[MACE-MPA-0 (machine-learned potential)] CuScO₂ (P6₃/mmc), on the lattice of CuGaO2: modulus of rigidity (Hill average) = 42.38 GPa, isotropic Young's modulus in the Voigt–Reuss–Hill (VRH) scheme = 119.4 GPa, single-crystal elastic constant C11 = 284.1 GPa, single-crystal elastic constant C12 = 138.3 GPa, single-crystal elastic constant C13 = 176.4 GPa, single-crystal elastic constant C33 = 497.2 GPa
[HSE06] NbOF₃ (Cmcm): theoretical bandgap = 4.0 eV
[r2SCAN+U+rVV10] NbVBr₂Cl₄ (C2): mass density = 3.65 g/cm^3
[VASP (HSE06 on PBE+U geometries)] Ba in 20 nm of Ga20In16N36: defect energy level relative to the valence band maximum = 1.094 eV, electron-capture barrier energy = 0.0251 eV, log₁₀ τ_SRH = -9.60 s, internal quantum efficiency at 1000 A/cm² = 0.346 %